DFT results

Within SevenNet-0 (machine-learned potential), orthorhombic RuFeO3 [#38] (remark: not the ground state; doubtful: it relaxed to a cell whose proportions differ from the given one's by over 8%) is found to have a cell volume V of 128.0 Å³ and a number of formula units Z of 2. Within r2SCAN+D3, orthorhombic ZrGeTe4 [#36] is found to have a volume of the unit cell of 716.6 Å³ and a number of formula units Z of 4. monoclinic RbK3Nb3SbO12 [#8] was studied in r2SCAN, where its volume of the conventional unit cell (Z = 2) equals 513.6 Å³ and its volume per atom equals 12.84 Å³. Within PBEsol, cubic perovskite caesium germanium bromide is found to have a volume of the unit cell (5 atoms) of 163.1 Å³ and a volume per atom of 32.62 Å³. Within HSE06, ZnGaON [Pmn21] is found to have a volume of the unit cell (Z = 2) of 93.12 Å³. LaH2I [P-3m1] was studied in PET-OMAD-S+D3(BJ) (machine-learned potential), where its cell volume V (Z = 2) equals 151.3 Å³ and its volume per atom equals 18.92 Å³. Within PBE+SOC, cubic BaTiO3 [Pm-3m] is found to have a conventional cell volume of 65.07 Å³ and a number of atoms in the cell of 5. hexagonal Zr3Bi [#194] was studied in PBEsol, where its cell volume (8 atoms) equals 177.6 Å³. monoclinic SrFeTeO6 [#5] was studied in HSE06, where its unit cell volume (18 atoms) equals 245.5 Å³. Li2NiGe3O8 [P4332] was studied in r2SCAN+U, where its unit cell volume (56 atoms) equals 548.8 Å³. Within LDA, cubic HfPtNiAl [#216] is found to have a unit-cell volume (Z = 4) of 235.3 Å³ and a volume per atom of 14.71 Å³. tetragonal WCuNi2 [#119] was studied in r2SCAN, where its conventional cell volume equals 95.50 Å³, its number of formula units Z equals 2 and its volume per atom equals 11.94 Å³. Within r2SCAN, rhombohedral La2ThO5 [#166] is found to have a unit cell volume (hexagonal axes) of 378.5 Å³ and a number of atoms in the cell of 24. L10 TiGa [P4/mmm] was studied in r2SCAN, where its unit-cell volume equals 30.86 Å³ and its number of formula units Z equals 1. Within PET-OMat-S (machine-learned potential), orthorhombic Y2Ir2Cu [#71] is found to have a unit-cell volume of 197.5 Å³ and a number of formula units Z of 2. antifluorite lithium telluride [#225] was studied in PET-MAD-S 1.6 (machine-learned potential), where its unit cell volume (Z = 4) equals 274.0 Å³. Within rVV10, PdSe [P63/mmc] is found to have a conventional cell volume of 77.54 Å³ and a number of atoms in the cell of 4. hexagonal CsNd3Te4 [#194] was studied in r2SCAN+rVV10, where its unit cell volume (Z = 2) equals 576.5 Å³ and its volume per atom equals 36.03 Å³. tetragonal BaSrPt [#129] was studied in BLYP, where its unit cell volume (6 atoms) equals 213.4 Å³ and its volume per atom equals 35.56 Å³. hexagonal CaY3 [#187] was studied in r2SCAN-L, where its volume of the conventional unit cell equals 138.2 Å³, its number of formula units Z equals 1 and its volume per atom equals 34.56 Å³. monoclinic Li2FeO3 [#5] was studied in r2SCAN+U, where its cell volume V equals 205.2 Å³ and its number of formula units Z equals 4. monoclinic YNb3C3 [#8] was studied in PBEsol, where its unit cell volume equals 187.6 Å³ and its number of formula units Z equals 2. Within PBE, wurtzite zinc(II) sulfide is found to have a unit cell volume (4 atoms) of 80.81 Å³. monoclinic LaYTa2O8 [#5] was studied in r2SCAN, where its cell volume (Z = 2) equals 313.3 Å³. Within r2SCAN+rVV10, triclinic ordered AlTe0.5S2.5 [#2] is found to have a cell volume V (64 atoms) of 1525 Å³. HfCu4Al3 [P4/mmm] was studied in PBEsol, where its cell volume (Z = 1) equals 110.1 Å³. Within HSE06, trigonal Hg2ZnSe3 [#156] is found to have a cell volume V of 163.5 Å³ and a number of formula units Z of 1. Within PBEsol, In4HgSeTe2 [P2/m] is found to have a volume of the unit cell (8 atoms) of 218.6 Å³. CoIn2S4 [I-4] was studied in PBEsol, where its conventional cell volume equals 319.4 Å³, its number of atoms in the cell equals 14 and its volume per atom equals 22.81 Å³. Within r2SCAN, orthorhombic Ac2UO6 [#71] is found to have a unit-cell volume of 273.2 Å³ and a number of atoms in the cell of 18. TlBa2PuO6 [C2/m] was studied in r2SCAN+U, where its cell volume V (Z = 2) equals 361.0 Å³. AgCuAl [Fmmm] was studied in HSE06, where its cell volume equals 379.2 Å³ and its number of atoms in the cell equals 24.